First-principles data

Formula	Symmetry	Functional	ΔE_hull [meV/atom]	ρ_calc [g/cm³]
MgFe₃O(PO₄)₃	No. 11	r²SCAN+U	34	3.54